Ba$_{3}$ZnO$_{4}$ (space group Cmc2$_{1}$) by r2SCAN meta-GGA → unit cell volume 625.3 Å³, number of formula units Z 4, volume per atom 19.54 Å³
NbNi$_{3}$ (space group Pmmn) by r2SCAN0 → unit cell volume (Z = 2) 93.84 Å³
In$_{3}$AlNSb$_{3}$ (space group Amm2) by GGA-PBEsol → unit cell volume 441.7 Å³, number of atoms in the cell 16
Ta$_{2}$Ni$_{3}$P (space group P6$_{3}$/mmc) by r2SCAN meta-GGA → unit cell volume 150.8 Å³, number of atoms in the cell 12
CrPSe$_{3}$ (space group C2/m) by r2SCAN+rVV10 → unit cell volume 444.8 Å³, number of formula units Z 4
In$_{4}$NPSbAs (space group I$\bar{4}$) by PBEsol+D3(BJ) → unit cell volume 386.9 Å³, number of atoms in the cell 16
NaBiO2 (space group C2/c) by PET-MAD-S 1.6 (machine-learned potential) → unit cell volume 247.3 Å³, number of atoms in the cell 16
K$_{2}$CuAs (space group Cmcm) by GGA-PBE → unit cell volume (16 atoms) 461.1 Å³